Sc5Zr5N4 (P-3m1) was studied in r²SCAN, where its unit-cell volume equals 233.0 Å³, its number of formula units Z equals 1 and its volume per atom equals 16.64 Å³.

Within r²SCAN, orthorhombic Be₈HfSc₃ (Fmmm) is found to have a unit-cell volume (48 atoms) of 653.7 Å³.

Within GGA-PBEsol, Nd2HgSiO6 (P4/mmm) is found to have a unit-cell volume (Z = 1) of 126.0 Å³.

ScAl4N5 (I-4m2) was studied in MS0, where its unit-cell volume (20 atoms) equals 224.2 Å³.

Within GGA-PBEsol, orthorhombic ordered In₀.₅Al₀.₅N (Pna2₁) is found to have a unit-cell volume (16 atoms) of 203.4 Å³.

Within DFT-LDA, tetragonal ordered GeSe₀.₇₅Te₀.₂₅ (P4mm) is found to have a unit-cell volume (8 atoms) of 180.5 Å³.

rhombohedral SrPd₃Si₅ (R3m) was studied in r²SCAN, where its unit-cell volume (hexagonal axes) equals 510.8 Å³ and its number of formula units Z equals 3.

tetragonal Y₂Tl₃O₂ (P4/mmm) was studied in r²SCAN+rVV10, where its unit-cell volume (14 atoms) equals 310.2 Å³ and its volume per atom equals 22.16 Å³.

monoclinic Ge₂SSe (P2₁/c) was studied in DFT-LDA, where its unit-cell volume equals 327.7 Å³ and its number of formula units Z equals 4.

Within r²SCAN, hexagonal LuW₂B₆ (P6/mmm) is found to have a unit-cell volume (Z = 1) of 83.16 Å³.

Within GGA-PBEsol, Mg2LaAs2 (P-3m1) is found to have a unit-cell volume of 117.9 Å³, a number of atoms in the cell of 5 and a volume per atom of 23.58 Å³.

Within SevenNet-0 (machine-learned potential), trigonal Ba₃RuFe₂O₉ (P-3m1) is found to have a unit-cell volume (Z = 1) of 203.2 Å³ and a volume per atom of 13.54 Å³.

orthorhombic ScCo₂BSi (Fmm2) was studied in r²SCAN, where its unit-cell volume (Z = 4) equals 232.0 Å³ and its volume per atom equals 11.60 Å³.

monoclinic Ge₃Si (C2/m) was studied in SevenNet-l3i5 (machine-learned potential), where its unit-cell volume equals 366.2 Å³, its number of formula units Z equals 4 and its volume per atom equals 22.88 Å³.

Within PET-OMat-S (machine-learned potential), rhombohedral AgVTe₂ (R-3m) (remark: not the ground state) is found to have a unit-cell volume (hexagonal axes) of 290.4 Å³, a number of atoms in the cell of 12 and a volume per atom of 24.20 Å³.

Within GGA-PBE, orthorhombic TbFe₁₀Si₂ (Immm) is found to have a unit-cell volume of 328.1 Å³ and a number of atoms in the cell of 26.

orthorhombic LaCN₂F (Cmcm) was studied in GGA-PBEsol, where its unit-cell volume (20 atoms) equals 258.1 Å³ and its volume per atom equals 12.91 Å³.

Within PET-MAD-S 1.6 (machine-learned potential), tetragonal tantala (I4/mmm) is found to have a unit-cell volume (14 atoms) of 261.9 Å³.

Within DFT-LDA, monoclinic InGa₂Al₂Sb₄As (Cm) is found to have a unit-cell volume of 557.9 Å³ and a number of atoms in the cell of 20.

Cu2Cr3VS8 (R-3m) was studied in GGA-PBEsol, where its unit-cell volume (hexagonal axes, Z = 3) equals 683.2 Å³.

Within r²SCAN, cubic MgRu₄Sb₁₂ (Im-3) is found to have a unit-cell volume (34 atoms) of 813.3 Å³ and a volume per atom of 23.92 Å³.

Hg (Im-3m) was studied in r²SCAN, where its unit-cell volume (2 atoms) equals 54.02 Å³.

Within MEAM (force field), Fe2Co (Fmmm) is found to have a unit-cell volume of 138.1 Å³, a number of formula units Z of 4 and a volume per atom of 11.51 Å³.

monoclinic Ca₂N₂S (C2/c) was studied in HSE, where its unit-cell volume (Z = 4) equals 362.3 Å³.